Calculated properties

formula  symmetry  system  functional  remark  interlayer binding energy at the HSE06+TS level [meV/Å^2]
NaSnP  R3m  scheme: MBD-FI, parts: layers  HSE06+TS (on r2SCAN+rVV10's structures)  unreliable with an alkali metal  102.7